Calculated properties

DFT-r2SCAN predicts that orthorhombic SrScNi10 (No. 47) has a compression modulus of 145 GPa.

DFT-r2SCAN gives hexagonal BaTiO3 (P63/mmc) a net spin moment of 0.00 μ_B/atom.

r²SCAN+U and HSE06 predicts that ZnMnF5 (C2/c) has a frequency of the strongest IR mode of 602 1/cm, an intensity of the strongest IR band of 698 km/mol, a sum of infrared (IR) band intensities of 2147 km/mol and a maximum polar LO phonon wavenumber of 732 1/cm.

DFT-r2SCAN gives the Mössbauer signal from 237Np nuclei in orthorhombic PaNp2S6 (No. 71) an isomer shift (IS) at the Np site relative to NpAl2 of 14 mm/s.

DFT-r2SCAN predicts that LaZn2 (Fd-3m) has an ε2^inter(0.5 eV) of 41, an ε2^inter(0.75 eV) of 52, an ε2^inter(1 eV) of 109, an ε2^inter(1.25 eV) of 42, an ε2^inter(1.5 eV) of 28 and an ε2^inter(2 eV) of 27.

r²SCAN+rVV10 gives orthorhombic Sc2PoS2 (No. 71) a formation enthalpy of -1.81 eV atom⁻¹.

r²SCAN+rVV10 gives melt-quenched amorphous Si0.25As0.32Te0.43 (remark: a learned potential made the glass) a mass density ρm of 4.54 g/cm^3.

DFT-r2SCAN gives tetragonal TaMo5 (No. 123) a formation enthalpy of -0.09 eV atom⁻¹.

DFT-r2SCAN gives Sc6As5S (C2/m) a free-carrier plasma frequency of 3.4 eV, a square root of the mean-square Fermi velocity of 0.70 ×10⁶ m/s, a logarithmic moment ωln of the Eliashberg function of 25 meV, an Allen–Dynes root-mean-square phonon frequency ω2 of 27 meV, an EPC constant λ × second moment of the phonon energy ⟨ω²⟩ of 100 meV² and a phonon energy at which the cumulative electron-phonon coupling λ(ω) reaches half its total of 29 meV.

DFT-r2SCAN predicts that Ca2Pd4SbAs3 (P-4m2) has a principal component of the electric field gradient at the calcium site of 0.56 ×10²¹ V/m², an EFG asymmetry (Ca) of 0.29, an absolute value of eQV_zz/h at the calcium nucleus of 0.557 MHz, a highest nuclear quadrupole resonance frequency of calcium of 0.118 MHz, a principal component of the electric field gradient at the antimony site of -17.1 ×10²¹ V/m² and an EFG asymmetry (Sb) of 0.00.

DFT-r2SCAN predicts that tetragonal Na2BaSiO4 (No. 121) has a basal-plane hole effective mass of 5.4 m₀ and a mh* (∥ c) of 3.8 m₀.

DFT-HSE06 gives monoclinic Tl2Ge6S7 (No. 8) a calculated minimum direct band gap of 0.61 eV.

MS1 gives cubic Ra2LaOsO6 (No. 225) a net spin moment of 0.30 μ_B/atom.

DFT-r2SCAN gives Ca3Ni (Pnma) a compression modulus of 23 GPa.

rVV10 gives trigonal ordered Hf0.75Zr0.25Se1.25Te0.75 (No. 156) a min. optical phonon freq. at Γ (imag. as negative) of 14.54 1/cm.

r²SCAN with spin–orbit coupling predicts that holes in orthorhombic-I ZrO2 (Pbca) has a thermoelectric power at 300 K and a carrier density of 1e+18 cm⁻³ of 710 μV K⁻¹, a thermoelectric power at 300 K and a carrier density of 1e+19 cm⁻³ of 512 μV K⁻¹, a thermoelectric power at 300 K and a carrier density of 1e+20 cm⁻³ of 315 μV K⁻¹ and a thermoelectric power at 300 K and a carrier density of 1e+21 cm⁻³ of 133 μV K⁻¹.

DFT-r2SCAN predicts that CaIrPtGa2 (P4/nmm) has an avg. Bader vol. (Ca) of 13.3 Å3, an avg. Bader vol. (Ir) of 26.8 Å3, an avg. Bader vol. (Pt) of 22.9 Å3 and an avg. Bader vol. (Ga) of 14.2 Å3.

DFT-HSE06 predicts that cubic Ni2TiO4 (No. 227) has a magnitude of the largest Ni magnetic moment within atomic spheres of 1.71 μB and a magnitude of the largest O magnetic moment within atomic spheres of 0.10 μB.

DFT-r2SCAN gives Ba2Ca2Zn3As3F5 (P4/nmm) a decomposition energy ΔEd (compound minus competing phases) of 35 meV atom⁻¹.

r²SCANh predicts that cubic Na2MoO4 (No. 227) has a calculated energy band gap of 5.82 eV. As measured, Na2MoO4 (Fd-3m) has an optical gap of 4.57 eV (absorption edge from [F(R)hv]^2 plot, UV-Vis diffuse reflectance).

r²SCAN with spin–orbit coupling predicts that n-type carriers in rhombohedral NdOF (No. 166) has a thermoelectric power at 300 K and a carrier density of 1e+18 cm⁻³ of -650 μV K⁻¹, a thermoelectric power at 300 K and a carrier density of 1e+19 cm⁻³ of -451 μV K⁻¹, a thermoelectric power at 300 K and a carrier density of 1e+20 cm⁻³ of -253 μV K⁻¹ and a thermoelectric power at 300 K and a carrier density of 1e+21 cm⁻³ of -70 μV K⁻¹.

DFT-r2SCAN gives Y2CoIrGa4 (Amm2) a net spin moment of 0.00 μ_B/atom.

DFT-r2SCAN gives BaSc2Si3O10 (P21/m) (at 300 K) a lattice heat conductivity of 4.2 W/m·K, a lattice contribution to thermal conductivity in the isotopically pure limit of 4.2 W/m·K, a phonon thermal conductivity for a grain size of 100 nm of 3.0 W/m·K, a lattice thermal diffusivity of 1.9 mm²/s, a constant-volume heat capacity of 2.25 MJ/(m³ K) and a heat-capacity-weighted relative anharmonic linewidth (% of phonon frequency) of 1.6.

optB88-vdW gives LaOs2 (P63/mmc) an Os spin magnetic moment ms of 0.00 μB.